Simulation summary

When a La dopant on a Ca site (LaCa) in ilmenite-type calcium metastannate (in the growth that favours it most) is calculated with r2SCAN with HSE06 band edges, the defect formation energy with E_F halfway between the VBM and CBM is -0.19 eV.